Calculated properties

compound & space group & case & functional & remark & result \\
\hline
rhombohedral palladium zinc antimonide (Pd₃ZnSb₈) & R3̄, #148 & - & r2SCAN & - & bulk modulus 83 GPa \\
monoclinic lanthanum indium selenide (LaInSe₂) & P2₁/m, #11 & - & PBEsol & - & lowest optical phonon at the zone centre (negative if imaginary) 51.89 cm⁻¹ \\
triclinic silver zirconium fluoride (AgZrF₆) & P1̄, #2 & - & r2SCAN & - & energy above hull 70 meV/atom; cohesive energy 4.69 eV/atom; density 4.20 g/cm³ \\
amorphous As₀.₁₃Sb₀.₃₂Te₀.₅₅ & - & - & r2SCAN+rVV10 & a learned potential made the glass; this method failed its lab check; its conductivities tend to be low & Allen-Feldman thermal conductivity (600 K) 0.162 W/(m K) \\
Li2SnTeO6 & Pnn2 & (100) surface, ending in O over 2 O, from the bulk band edges & r2SCAN & - & surface electron affinity 5.16 eV \\
orthorhombic barium platinum silicide (Ba₂Pt₃Si₅) & Ibam, #72 & - & r2SCAN & - & permittivity at 633 nm (ε1) -1.9; permittivity at 633 nm (ε2) 14 \\
tetragonal Br1 O1 Pr1 & P4/nmm, #129 & Prᵢ & r2SCAN+rVV10 with HSE06 band edges & 4f levels left out & transition level above valence band (0/-1) 4.76 eV; transition level below conduction band (0/-1) 0.77 eV; transition level above valence band (-1/-2) 5.34 eV; transition level below conduction band (-1/-2) 0.19 eV \\
triclinic Al6 N30 O2 Si18 Y1 & P1, #1 & - & r2SCAN & - & elastic constant (C11) 381 GPa; elastic constant (C12) 131 GPa; elastic constant (C13) 124 GPa; elastic constant (C22) 384 GPa; elastic constant (C23) 120 GPa; elastic constant (C33) 407 GPa \\
tetragonal lanthanum yttrium indium carbide (LaY₂InC) & P4/mmm, #123 & - & r2SCAN & - & plasma frequency 0.80 eV; rms Fermi velocity 1.85 ×10⁵ m/s; resistivity times mean free path 153 ×10⁻¹⁶ Ω m²; lowest plasma frequency 0.77 eV; highest plasma frequency 0.86 eV; resistivity times mean free path along best axis 134 ×10⁻¹⁶ Ω m² \\
CaRu2GeSi & I4mm & - & r2SCAN & - & elastic constant (C11) 225 GPa; elastic constant (C12) 85.1 GPa; elastic constant (C13) 77.5 GPa; elastic constant (C33) 157 GPa; elastic constant (C44) 58.6 GPa; elastic constant (C66) 93.9 GPa \\
BaYBr5 & C2/c & - & r2SCAN+rVV10 & - & mean electron effective mass 1.90 m_e \\
orthorhombic vanadium oxide (V₂O₅) & Cmcm, #63 & holes & r2SCAN with spin–orbit coupling & The holes are so heavy that they may hop rather than move in bands, which the calculation assumes & highest power factor over relaxation time (300 K) 23 ×10¹⁰ W/(m K² s); highest power factor over relaxation time (600 K) 26 ×10¹⁰ W/(m K² s); highest power factor over relaxation time (900 K) 27 ×10¹⁰ W/(m K² s) \\
rhombohedral Bi6 O12 Se1 & R3̄, #148 & - & r2SCAN & - & elastic constant (C15) -7.7 GPa \\
Sc3AsP2 & Pnma & - & r2SCAN & - & band centre from the Fermi level (filled shells, P 3p) -2.62 eV \\
monoclinic manganese niobium oxide (MnNb₃O₆) & C2/m, #12 & - & r2SCAN+U & - & distance to the next valence band of its spin 0.06 eV \\
monoclinic Cs1 Ge1 K1 S1 Se2 & C2/m, #12 & - & r2SCAN+rVV10 & - & volume 32.4 Å³/atom \\